Simulation summary

Ca₅Ge₄ [C2/m, monoclinic] / r2SCAN / Drude plasma frequency: 1.81 eV / rms electron group velocity at E_F: 3.58 ×10⁵ m/s / ρλ: 58.8 ×10⁻¹⁶ Ω m² / minimum plasma frequency: 1.03 eV / maximum plasma frequency: 2.37 eV / product of bulk resistivity and mean free path (ρ_0λ) along the optimal axis: 37.0 ×10⁻¹⁶ Ω m²
Zr5SiSb2 [I4/mcm] / r2SCAN / Drude plasma frequency: 2.86 eV / rms electron group velocity at E_F: 3.37 ×10⁵ m/s / ρλ: 22.3 ×10⁻¹⁶ Ω m² / minimum plasma frequency: 2.26 eV / maximum plasma frequency: 3.78 eV / product of bulk resistivity and mean free path (ρ_0λ) along the optimal axis: 14.2 ×10⁻¹⁶ Ω m²
Ir₃Ni₂Mg₃B [P6̄2m, hexagonal] / r2SCAN / Drude plasma frequency: 4.07 eV / rms electron group velocity at E_F: 3.79 ×10⁵ m/s / ρλ: 12.8 ×10⁻¹⁶ Ω m² / minimum plasma frequency: 3.19 eV / maximum plasma frequency: 5.41 eV / product of bulk resistivity and mean free path (ρ_0λ) along the optimal axis: 7.43 ×10⁻¹⁶ Ω m²
NiCoP [F4̄3m, cubic] / r2SCAN / Drude plasma frequency: 4.74 eV / rms electron group velocity at E_F: 4.90 ×10⁵ m/s / ρλ: 11.7 ×10⁻¹⁶ Ω m²
FeRhIr6 [P4/mmm] / r2SCAN / Drude plasma frequency: 4.70 eV / rms electron group velocity at E_F: 3.75 ×10⁵ m/s / ρλ: 9.44 ×10⁻¹⁶ Ω m² / minimum plasma frequency: 4.64 eV / maximum plasma frequency: 4.73 eV / product of bulk resistivity and mean free path (ρ_0λ) along the optimal axis: 9.23 ×10⁻¹⁶ Ω m²
ZnV₃ [Cmmm, orthorhombic] / r2SCAN / Drude plasma frequency: 4.67 eV / rms electron group velocity at E_F: 3.56 ×10⁵ m/s / ρλ: 8.58 ×10⁻¹⁶ Ω m² / minimum plasma frequency: 3.34 eV / maximum plasma frequency: 5.38 eV / product of bulk resistivity and mean free path (ρ_0λ) along the optimal axis: 6.41 ×10⁻¹⁶ Ω m²
AuSb₂ [Pa3̄, cubic] / r2SCAN / Drude plasma frequency: 4.88 eV / rms electron group velocity at E_F: 7.75 ×10⁵ m/s / ρλ: 16.8 ×10⁻¹⁶ Ω m²
Y₄C [P3̄m1, trigonal] / r2SCAN / Drude plasma frequency: 1.95 eV / rms electron group velocity at E_F: 2.54 ×10⁵ m/s / ρλ: 33.7 ×10⁻¹⁶ Ω m² / minimum plasma frequency: 0.54 eV / maximum plasma frequency: 2.36 eV / product of bulk resistivity and mean free path (ρ_0λ) along the optimal axis: 23.2 ×10⁻¹⁶ Ω m²
IrLa₂Te [R3̄m, rhombohedral] / r²SCAN+rVV10 / Drude plasma frequency: 3.69 eV / rms electron group velocity at E_F: 5.14 ×10⁵ m/s / ρλ: 19.1 ×10⁻¹⁶ Ω m² / minimum plasma frequency: 3.58 eV / maximum plasma frequency: 3.89 eV / product of bulk resistivity and mean free path (ρ_0λ) along the optimal axis: 16.2 ×10⁻¹⁶ Ω m²
Ni₆Y₂La [P6/mmm, hexagonal] / r2SCAN / Drude plasma frequency: 2.95 eV / rms electron group velocity at E_F: 4.07 ×10⁵ m/s / ρλ: 26.1 ×10⁻¹⁶ Ω m² / minimum plasma frequency: 2.88 eV / maximum plasma frequency: 2.98 eV / product of bulk resistivity and mean free path (ρ_0λ) along the optimal axis: 23.6 ×10⁻¹⁶ Ω m²
Y2Pd3Ag2 [C2/m] / r2SCAN / Drude plasma frequency: 4.46 eV / rms electron group velocity at E_F: 5.63 ×10⁵ m/s / ρλ: 14.8 ×10⁻¹⁶ Ω m² / minimum plasma frequency: 3.91 eV / maximum plasma frequency: 5.05 eV / product of bulk resistivity and mean free path (ρ_0λ) along the optimal axis: 11.8 ×10⁻¹⁶ Ω m²
GaZn₂Zr₂ [P4/mbm, tetragonal] / r2SCAN / Drude plasma frequency: 3.25 eV / rms electron group velocity at E_F: 3.78 ×10⁵ m/s / ρλ: 18.9 ×10⁻¹⁶ Ω m² / minimum plasma frequency: 2.82 eV / maximum plasma frequency: 3.97 eV / product of bulk resistivity and mean free path (ρ_0λ) along the optimal axis: 11.5 ×10⁻¹⁶ Ω m²
Ir₃Co [P4/mmm, tetragonal] / r2SCAN / Drude plasma frequency: 7.39 eV / rms electron group velocity at E_F: 5.78 ×10⁵ m/s / ρλ: 5.68 ×10⁻¹⁶ Ω m² / minimum plasma frequency: 6.52 eV / maximum plasma frequency: 7.78 eV / product of bulk resistivity and mean free path (ρ_0λ) along the optimal axis: 5.07 ×10⁻¹⁶ Ω m²
GaIrBa [P4/nmm, tetragonal] / r²SCAN+rVV10 / Drude plasma frequency: 0.59 eV / rms electron group velocity at E_F: 2.21 ×10⁵ m/s / ρλ: 352 ×10⁻¹⁶ Ω m² / minimum plasma frequency: 0.41 eV / maximum plasma frequency: 0.66 eV / product of bulk resistivity and mean free path (ρ_0λ) along the optimal axis: 293 ×10⁻¹⁶ Ω m²
Sn₄Mg₃La₂ [Cmce, orthorhombic] / r2SCAN / Drude plasma frequency: 3.40 eV / rms electron group velocity at E_F: 5.14 ×10⁵ m/s / ρλ: 24.4 ×10⁻¹⁶ Ω m² / minimum plasma frequency: 2.25 eV / maximum plasma frequency: 4.52 eV / product of bulk resistivity and mean free path (ρ_0λ) along the optimal axis: 15.1 ×10⁻¹⁶ Ω m²
Al₂InSc [P4/mmm, tetragonal] / r2SCAN / Drude plasma frequency: 5.78 eV / rms electron group velocity at E_F: 8.62 ×10⁵ m/s / ρλ: 14.0 ×10⁻¹⁶ Ω m² / minimum plasma frequency: 5.58 eV / maximum plasma frequency: 6.18 eV / product of bulk resistivity and mean free path (ρ_0λ) along the optimal axis: 12.0 ×10⁻¹⁶ Ω m²
Au₄Pd₃Sc [Immm, orthorhombic] / r2SCAN / Drude plasma frequency: 4.60 eV / rms electron group velocity at E_F: 5.92 ×10⁵ m/s / ρλ: 15.0 ×10⁻¹⁶ Ω m² / minimum plasma frequency: 3.82 eV / maximum plasma frequency: 5.15 eV / product of bulk resistivity and mean free path (ρ_0λ) along the optimal axis: 12.6 ×10⁻¹⁶ Ω m²
Al₈FeY₂ [P4/mmm, tetragonal] / r2SCAN / Drude plasma frequency: 3.30 eV / rms electron group velocity at E_F: 5.25 ×10⁵ m/s / ρλ: 25.4 ×10⁻¹⁶ Ω m² / minimum plasma frequency: 3.15 eV / maximum plasma frequency: 3.38 eV / product of bulk resistivity and mean free path (ρ_0λ) along the optimal axis: 24.4 ×10⁻¹⁶ Ω m²
HgSbAs [R3m, rhombohedral] / r²SCAN+rVV10 / Drude plasma frequency: 2.55 eV / rms electron group velocity at E_F: 6.24 ×10⁵ m/s / ρλ: 50.9 ×10⁻¹⁶ Ω m² / minimum plasma frequency: 2.38 eV / maximum plasma frequency: 2.86 eV / product of bulk resistivity and mean free path (ρ_0λ) along the optimal axis: 43.1 ×10⁻¹⁶ Ω m²
AlMg₅Ca₆ [Immm, orthorhombic] / r2SCAN / Drude plasma frequency: 4.39 eV / rms electron group velocity at E_F: 5.77 ×10⁵ m/s / ρλ: 15.7 ×10⁻¹⁶ Ω m² / minimum plasma frequency: 4.15 eV / maximum plasma frequency: 4.51 eV / product of bulk resistivity and mean free path (ρ_0λ) along the optimal axis: 15.3 ×10⁻¹⁶ Ω m²
In₃Sc₂Y₃ [Immm, orthorhombic] / r2SCAN / Drude plasma frequency: 2.68 eV / rms electron group velocity at E_F: 2.92 ×10⁵ m/s / ρλ: 22.1 ×10⁻¹⁶ Ω m² / minimum plasma frequency: 1.73 eV / maximum plasma frequency: 3.09 eV / product of bulk resistivity and mean free path (ρ_0λ) along the optimal axis: 17.4 ×10⁻¹⁶ Ω m²
GaTi₃C [Cmcm, orthorhombic] / r2SCAN / Drude plasma frequency: 3.80 eV / rms electron group velocity at E_F: 3.50 ×10⁵ m/s / ρλ: 12.4 ×10⁻¹⁶ Ω m² / minimum plasma frequency: 2.34 eV / maximum plasma frequency: 5.25 eV / product of bulk resistivity and mean free path (ρ_0λ) along the optimal axis: 6.79 ×10⁻¹⁶ Ω m²
Ba2Pd5In4 [Fmmm] / r2SCAN / Drude plasma frequency: 2.76 eV / rms electron group velocity at E_F: 4.12 ×10⁵ m/s / ρλ: 29.7 ×10⁻¹⁶ Ω m² / minimum plasma frequency: 2.42 eV / maximum plasma frequency: 3.29 eV / product of bulk resistivity and mean free path (ρ_0λ) along the optimal axis: 23.4 ×10⁻¹⁶ Ω m²
EuC₂ [C2/c, monoclinic] / r2SCAN / Drude plasma frequency: 1.04 eV / rms electron group velocity at E_F: 1.07 ×10⁵ m/s / ρλ: 70.0 ×10⁻¹⁶ Ω m² / minimum plasma frequency: 0.53 eV / maximum plasma frequency: 1.37 eV / product of bulk resistivity and mean free path (ρ_0λ) along the optimal axis: 43.7 ×10⁻¹⁶ Ω m²
AlV₃C [Pnma, orthorhombic] / r2SCAN / Drude plasma frequency: 2.09 eV / rms electron group velocity at E_F: 1.66 ×10⁵ m/s / ρλ: 21.1 ×10⁻¹⁶ Ω m² / minimum plasma frequency: 1.42 eV / maximum plasma frequency: 2.65 eV / product of bulk resistivity and mean free path (ρ_0λ) along the optimal axis: 14.6 ×10⁻¹⁶ Ω m²
Ag8TeSe2 [Cm] / r2SCAN / Drude plasma frequency: 0.87 eV / rms electron group velocity at E_F: 2.64 ×10⁵ m/s / ρλ: 187 ×10⁻¹⁶ Ω m² / minimum plasma frequency: 0.78 eV / maximum plasma frequency: 0.96 eV / product of bulk resistivity and mean free path (ρ_0λ) along the optimal axis: 159 ×10⁻¹⁶ Ω m²
Zn₈IrRh₂ [Immm, orthorhombic] / r2SCAN / Drude plasma frequency: 4.77 eV / rms electron group velocity at E_F: 7.13 ×10⁵ m/s / ρλ: 16.0 ×10⁻¹⁶ Ω m² / minimum plasma frequency: 3.25 eV / maximum plasma frequency: 6.33 eV / product of bulk resistivity and mean free path (ρ_0λ) along the optimal axis: 9.15 ×10⁻¹⁶ Ω m²
YMn2GeN [Cmcm] / r2SCAN / Drude plasma frequency: 2.24 eV / rms electron group velocity at E_F: 2.60 ×10⁵ m/s / ρλ: 28.7 ×10⁻¹⁶ Ω m² / minimum plasma frequency: 0.54 eV / maximum plasma frequency: 2.77 eV / product of bulk resistivity and mean free path (ρ_0λ) along the optimal axis: 18.1 ×10⁻¹⁶ Ω m²
HgAgTlF₆ [P4₂nm, tetragonal] / r2SCAN / Drude plasma frequency: 0.53 eV / rms electron group velocity at E_F: 1.65 ×10⁵ m/s / ρλ: 444 ×10⁻¹⁶ Ω m²
VTa₂Te₆ [C2/m, monoclinic] / r²SCAN+rVV10 / Drude plasma frequency: 1.70 eV / rms electron group velocity at E_F: 3.76 ×10⁵ m/s / ρλ: 72.2 ×10⁻¹⁶ Ω m² / minimum plasma frequency: 0.97 eV / maximum plasma frequency: 2.55 eV / product of bulk resistivity and mean free path (ρ_0λ) along the optimal axis: 36.5 ×10⁻¹⁶ Ω m²
AuPd₄Mo [Pmmm, orthorhombic] / r2SCAN / Drude plasma frequency: 4.92 eV / rms electron group velocity at E_F: 4.97 ×10⁵ m/s / ρλ: 10.9 ×10⁻¹⁶ Ω m² / minimum plasma frequency: 3.80 eV / maximum plasma frequency: 6.18 eV / product of bulk resistivity and mean free path (ρ_0λ) along the optimal axis: 7.28 ×10⁻¹⁶ Ω m²
CaNiRu [Imma] / r2SCAN / Drude plasma frequency: 4.69 eV / rms electron group velocity at E_F: 4.25 ×10⁵ m/s / ρλ: 10.8 ×10⁻¹⁶ Ω m² / minimum plasma frequency: 3.13 eV / maximum plasma frequency: 6.31 eV / product of bulk resistivity and mean free path (ρ_0λ) along the optimal axis: 6.64 ×10⁻¹⁶ Ω m²